When LaYAu2 [Amm2] is calculated with r2SCAN, with independent particles, the film's extinction coefficient k at 193 nm is 1.88 and the film's refractive index n at 193 nm is 1.68. We ran HSE06 + SOC on holes in ScAlCO [P63mc] and found that its highest power factor over relaxation time (600 K) is 35 ×10¹⁰ W/(m K² s) and its highest power factor over relaxation time (900 K) is 58 ×10¹⁰ W/(m K² s). We ran r²SCAN on the (011) surface plane of Zr3AlC [Cmcm] and found that its surface energy is 1.85 J/m2. When La3Au2O [C2/c] is calculated with r²SCAN, the volume is 26.0 Å³/atom. When ErZn12 on AlN(0001) is calculated with r2SCAN with HSE06 band edges (remark: this method failed its lab check; 4f levels left out), the electron barrier is 2.24 eV and the hole barrier is 3.37 eV. When YF3 [P63/mmc] is calculated with HSE06, the computed least direct gap is 9.90 eV and the computed band gap with spin-orbit coupling is 9.76 eV. We ran r2SCAN+rVV10 with HSE06 band edges on a vertical MgPSe3/GaS heterostructure of monolayers (remark: this method failed a lab check: barrier for holes) and found that its hole barrier from the lower sheet into the upper is -0.219 eV. When Mg2ScWS5O [P1] is calculated with PBEsol, the longitudinal speed of sound in a polycrystal is 5.639 km/s, the transverse speed of sound in a polycrystal is 3.064 km/s and the elastic Debye temperature is 388.4 K.